AgAuSe4 [P2_1/m] by r2SCAN+rVV10 → electron occupation of the 4d subshell per silver atom 9.8, occupied Ag 4d band centre relative to EF -4.06 eV, electron occupation of the 5d subshell per gold atom 9.3, occupied Au 5d band centre relative to EF -5.06 eV, electron occupation of the 4p subshell per selenium atom 4.3, occupied Se 4p band centre relative to EF -3.71 eV
Cs3Cr2Cl9 [P6_3/mmc] by r2SCAN+U+rVV10 → electron occupation of the 5p subshell per cesium atom 6.0, occupied Cs 5p band centre relative to the VBM -5.94 eV, electron occupation of the 3d subshell per chromium atom 4.5, occupied Cr 3d band centre relative to the VBM -1.90 eV, electron occupation of the 3p subshell per chlorine atom 5.5, occupied Cl 3p band centre relative to the VBM -1.62 eV
NaCd4P3 [R-3m] by DFT-r2SCAN → electron occupation of the 4d subshell per cadmium atom 10, occupied Cd 4d band centre relative to the VBM -8.90 eV, electron occupation of the 3p subshell per phosphorus atom 4.7, occupied P 3p band centre relative to the VBM -2.45 eV
Ca3Ni4Cu2 [C2/m] by DFT-r2SCAN → electron occupation of the 3d subshell per nickel atom 9.1, occupied Ni 3d band centre relative to EF -1.54 eV, electron occupation of the 3d subshell per copper atom 9.8, occupied Cu 3d band centre relative to EF -3.06 eV
CaY2MoO6 [P1] by r2SCAN+U → electron occupation of the 4d subshell per yttrium atom 1.2, occupied Y 4d band centre relative to the VBM -3.73 eV, electron occupation of the 4d subshell per molybdenum atom 3.7, occupied Mo 4d band centre relative to the VBM -3.54 eV, electron occupation of the 2p subshell per oxygen atom 5.0, occupied O 2p band centre relative to the VBM -3.18 eV
YFe2Ga2B [P4/mmm] by DFT-r2SCAN → electron occupation of the 4p subshell per gallium atom 2.3, occupied Ga 4p band centre relative to EF -3.21 eV, electron occupation of the 2p subshell per boron atom 2.6, occupied B 2p band centre relative to EF -3.47 eV
CuScTe2 [R3m] by r2SCAN+rVV10 → electron occupation of the 5p subshell per tellurium atom 4.7, occupied Te 5p band centre relative to the VBM -3.33 eV
WCrB2 [I-4m2] by DFT-r2SCAN → electron occupation of the 5d subshell per tungsten atom 4.9, occupied W 5d band centre relative to EF -4.31 eV, electron occupation of the 3d subshell per chromium atom 5.1, occupied Cr 3d band centre relative to EF -2.69 eV, electron occupation of the 2p subshell per boron atom 2.5, occupied B 2p band centre relative to EF -5.58 eV
Y2Zn3Al [Cm] by DFT-r2SCAN → electron occupation of the 4d subshell per yttrium atom 2.5, occupied Y 4d band centre relative to EF -1.94 eV, electron occupation of the 3d subshell per zinc atom 9.9, occupied Zn 3d band centre relative to EF -7.30 eV, electron occupation of the 3p subshell per aluminum atom 3.0, occupied Al 3p band centre relative to EF -2.29 eV
HfTa3Ga2 [Fmm2] by DFT-r2SCAN → electron occupation of the 5d subshell per hafnium atom 3.1, occupied Hf 5d band centre relative to EF -2.09 eV, electron occupation of the 5d subshell per tantalum atom 4.0, occupied Ta 5d band centre relative to EF -1.99 eV, electron occupation of the 4s subshell per gallium atom 1.0, occupied Ga 4s band centre relative to EF -7.44 eV
SrNiSb [C2/m] by r2SCAN+rVV10 → electron occupation of the 3d subshell per nickel atom 9.0, occupied Ni 3d band centre relative to EF -1.61 eV, electron occupation of the 5s subshell per antimony atom 1.7, occupied Sb 5s band centre relative to EF -9.66 eV, electron occupation of the 5p subshell per antimony atom 4.3, occupied Sb 5p band centre relative to EF -2.88 eV
CaFeGe2O6 [P21/c] by r2SCAN+U → electron occupation of the 3d subshell per iron atom 6.2, occupied Fe 3d band centre relative to the VBM -3.26 eV, electron occupation of the 4s subshell per germanium atom 0.6, occupied Ge 4s band centre relative to the VBM -9.17 eV, electron occupation of the 4p subshell per germanium atom 1.0, occupied Ge 4p band centre relative to the VBM -6.17 eV
NiPdAs6 [C2/m] by DFT-r2SCAN → electron occupation of the 3d subshell per nickel atom 8.8, occupied Ni 3d band centre relative to EF -2.83 eV, electron occupation of the 4d subshell per palladium atom 9.0, occupied Pd 4d band centre relative to EF -4.37 eV, electron occupation of the 4s subshell per arsenic atom 1.7, occupied As 4s band centre relative to EF -11.42 eV
HfTiGe [I4/mmm] by DFT-r2SCAN → electron occupation of the 4p subshell per germanium atom 3.2, occupied Ge 4p band centre relative to EF -3.05 eV
Li3Ga(BO3)2 [P-1] by DFT-r2SCAN → electron occupation of the 2p subshell per oxygen atom 5.0, occupied O 2p band centre relative to the VBM -2.60 eV
Mg8In2Bi [C2/m] by DFT-r2SCAN → electron occupation of the 5s subshell per indium atom 1.6, occupied In 5s band centre relative to EF -5.54 eV, electron occupation of the 5p subshell per indium atom 3.3, occupied In 5p band centre relative to EF -2.73 eV, electron occupation of the 6s subshell per bismuth atom 1.9, occupied Bi 6s band centre relative to EF -11.49 eV
Sr2Cu2CoO2S2 [I4/mmm] by DFT-r2SCAN → electron occupation of the 3d subshell per copper atom 9.8, occupied Cu 3d band centre relative to the VBM -2.06 eV, electron occupation of the 3d subshell per cobalt atom 7.2, occupied Co 3d band centre relative to the VBM -2.52 eV, electron occupation of the 2p subshell per oxygen atom 5.3, occupied O 2p band centre relative to the VBM -3.77 eV
Y3Mg3CuZnGa [P-6] by DFT-r2SCAN → electron occupation of the 4d subshell per yttrium atom 2.4, occupied Y 4d band centre relative to EF -1.37 eV, electron occupation of the 3d subshell per copper atom 9.8, occupied Cu 3d band centre relative to EF -3.03 eV, electron occupation of the 3d subshell per zinc atom 9.9, occupied Zn 3d band centre relative to EF -7.04 eV
Na4Mn2(P2O7)F6 [P2/c] by r2SCAN+U → electron occupation of the 2p subshell per fluorine atom 5.7, occupied F 2p band centre relative to the VBM -3.88 eV
K2PbNiF6 [Pmmn] by r2SCAN+U → electron occupation of the 3p subshell per potassium atom 6.0, occupied K 3p band centre relative to the VBM -11.96 eV, electron occupation of the 6s subshell per lead atom 1.9, occupied Pb 6s band centre relative to the VBM -5.03 eV, electron occupation of the 6p subshell per lead atom 0.7, occupied Pb 6p band centre relative to the VBM -4.06 eV
Sc3Pd2Al3Si [P-62m] by DFT-r2SCAN → electron occupation of the 3p subshell per silicon atom 3.1, occupied Si 3p band centre relative to EF -4.20 eV
TiNbMnCo [P4mm] by DFT-r2SCAN → electron occupation of the 3d subshell per titanium atom 2.9, occupied Ti 3d band centre relative to EF -2.07 eV, electron occupation of the 4d subshell per niobium atom 4.4, occupied Nb 4d band centre relative to EF -2.77 eV, electron occupation of the 3d subshell per manganese atom 6.0, occupied Mn 3d band centre relative to EF -1.75 eV
YCu2Al [Fm-3m] by DFT-r2SCAN → electron occupation of the 4d subshell per yttrium atom 2.6, occupied Y 4d band centre relative to EF -2.36 eV, electron occupation of the 3d subshell per copper atom 9.7, occupied Cu 3d band centre relative to EF -3.10 eV, electron occupation of the 3p subshell per aluminum atom 2.6, occupied Al 3p band centre relative to EF -2.49 eV
C30H28N2O4 [P-1] by r2SCAN+rVV10 → electron occupation of the 2p subshell per nitrogen atom 3.6, occupied N 2p band centre relative to the VBM -5.64 eV
Mg3(AsO4)2·8H2O [C2/m] by r2SCAN+rVV10 → electron occupation of the 2p subshell per oxygen atom 5.1, occupied O 2p band centre relative to the VBM -2.74 eV
Ba2PtAu3Sn4 [P-4m2] by DFT-r2SCAN → electron occupation of the 5s subshell per tin atom 1.6, occupied Sn 5s band centre relative to EF -7.36 eV, electron occupation of the 5p subshell per tin atom 3.1, occupied Sn 5p band centre relative to EF -2.96 eV
CeY2In3Te6 [C2/m] by r2SCAN+rVV10 → electron occupation of the 5d subshell per cerium atom 1.8, electron occupation of the 4f subshell per cerium atom 1.2, occupied Ce 4f band centre relative to the VBM -0.93 eV, electron occupation of the 4d subshell per yttrium atom 1.8, electron occupation of the 5s subshell per indium atom 1.9, occupied In 5s band centre relative to the VBM -4.25 eV
Sc2ZrCo4Ge4 [Immm] by DFT-r2SCAN → electron occupation of the 4s subshell per germanium atom 1.4, occupied Ge 4s band centre relative to EF -9.39 eV, electron occupation of the 4p subshell per germanium atom 3.2, occupied Ge 4p band centre relative to EF -3.46 eV
Ti2Nb3Mo2 [C2/m] by DFT-r2SCAN → electron occupation of the 3d subshell per titanium atom 2.8, occupied Ti 3d band centre relative to EF -1.38 eV, electron occupation of the 4d subshell per niobium atom 4.3, occupied Nb 4d band centre relative to EF -1.82 eV, electron occupation of the 4d subshell per molybdenum atom 5.3, occupied Mo 4d band centre relative to EF -2.05 eV
W2CoB2 [Immm] by DFT-r2SCAN → electron occupation of the 5d subshell per tungsten atom 4.9, occupied W 5d band centre relative to EF -3.92 eV, electron occupation of the 3d subshell per cobalt atom 7.8, occupied Co 3d band centre relative to EF -2.45 eV, electron occupation of the 2p subshell per boron atom 2.6, occupied B 2p band centre relative to EF -5.25 eV
La4Sn5Ge2 [P2/m] by DFT-r2SCAN → electron occupation of the 5p subshell per tin atom 2.6, occupied Sn 5p band centre relative to EF -2.47 eV, electron occupation of the 4s subshell per germanium atom 1.4, occupied Ge 4s band centre relative to EF -8.70 eV, electron occupation of the 4p subshell per germanium atom 2.7, occupied Ge 4p band centre relative to EF -2.93 eV
Ca5Zn4Ga [P4/mmm] by DFT-r2SCAN → electron occupation of the 3d subshell per zinc atom 10, occupied Zn 3d band centre relative to EF -7.15 eV, electron occupation of the 4s subshell per gallium atom 1.7, occupied Ga 4s band centre relative to EF -5.83 eV, electron occupation of the 4p subshell per gallium atom 3.0, occupied Ga 4p band centre relative to EF -1.40 eV